First-principles data

With WC, we obtain for Na4HgP2 [R-3m, rhombohedral] a volume of the conventional unit cell (hexagonal axes, Z = 3) of 544.6 Å³. Calculations on CaCo2As2 [P-3m1, trigonal] with LDA yield a unit cell volume (Z = 1) of 83.15 Å³. With PBEsol, we obtain for Sc8Te7S5 [C2] a unit cell volume of 1003 Å³, a number of formula units Z of 2 and a volume per atom of 25.07 Å³. Calculations on As (arsenic) [Pm-3m, cubic] with MACE-MPA-0 (machine-learned potential) yield a conventional cell volume (1 atom) of 20.23 Å³. With PBEsol, we obtain for Ca2ThB6C6 [Pbam, orthorhombic] a unit cell volume of 317.7 Å³ and a number of atoms in the cell of 30. Calculations on Tc [Fm-3m] with MS2 yield a unit-cell volume of 56.67 Å³ and a number of atoms in the cell of 4. With r2SCAN+U, we obtain for LaFeO2 [R-3m, rhombohedral] a volume of the unit cell (hexagonal axes, 24 atoms) of 435.6 Å³. With r2SCAN+rVV10, we obtain for alpha-magnesium bismuthide [P-3m1, trigonal] a unit cell volume of 137.9 Å³, a number of formula units Z of 1 and a volume per atom of 27.58 Å³. With PET-OMat-S (machine-learned potential), we obtain for Pt5Ge [C2/m, monoclinic] a unit cell volume of 188.0 Å³ and a number of formula units Z of 2. With r2SCAN, we obtain for Sn5STe4 [R-3m] a cell volume (hexagonal axes) of 917.4 Å³ and a number of atoms in the cell of 30. With r2SCAN, we obtain for Ba2AlGeP [P2_1/m, monoclinic] a unit-cell volume of 329.1 Å³, a number of formula units Z of 2 and a volume per atom of 32.91 Å³. With PBEsol, we obtain for Sr3Ca3Au2ZnHg [Amm2, orthorhombic] a unit cell volume of 599.5 Å³, a number of formula units Z of 2 and a volume per atom of 29.97 Å³. With PET-MAD-S 1.6 (machine-learned potential), we obtain for CsRb4Br5 [Immm, orthorhombic] a unit cell volume of 864.4 Å³, a number of formula units Z of 2 and a volume per atom of 43.22 Å³. With r2SCAN, we obtain for ordered K0.25Na0.75Si [Cc, monoclinic] a unit-cell volume of 821.4 Å³, a number of atoms in the cell of 32 and a volume per atom of 25.67 Å³. With r2SCAN, we obtain for MgZn2-type ZrRe2 a conventional cell volume (12 atoms) of 208.4 Å³. Calculations on LaY3Ag2 [P4/mmm, tetragonal] with SevenNet-l3i5 (machine-learned potential) yield a conventional cell volume of 168.5 Å³ and a number of formula units Z of 1. Calculations on ordered CdS0.25Se0.5Te0.25 [R3m, rhombohedral] with r2SCAN yield a cell volume V (hexagonal axes) of 706.5 Å³, a number of atoms in the cell of 24 and a volume per atom of 29.44 Å³. Calculations on GdInF6 [Fm-3m, cubic] with r2SCAN yield a volume of the unit cell (Z = 4) of 632.3 Å³. With PBEsol, we obtain for ZrGe2SiO8 [P2/m, monoclinic] a volume of the unit cell (12 atoms) of 118.0 Å³ and a volume per atom of 9.836 Å³. With PET-MAD-S 1.6 (machine-learned potential), we obtain for BaInGa3 [I-4m2] a volume of the unit cell (Z = 2) of 241.8 Å³. With r2SCAN+U, we obtain for Mn2Sn3O8 [C2/m, monoclinic] a unit cell volume of 338.3 Å³ and a number of formula units Z of 2. Calculations on high-temperature clinoenstatite (MgSiO3) [C2/c] with r2SCAN+rVV10 yield a unit cell volume of 426.4 Å³, a number of formula units Z of 8 and a volume per atom of 10.66 Å³. With r2SCAN, we obtain for ordered Sn0.5Ge0.4Si0.1 [Cm, monoclinic] a unit cell volume (20 atoms) of 567.3 Å³ and a volume per atom of 28.37 Å³. Calculations on RbBH8O7 [P-1, triclinic] with PBE+D3(BJ) yield a unit cell volume (Z = 2) of 336.3 Å³.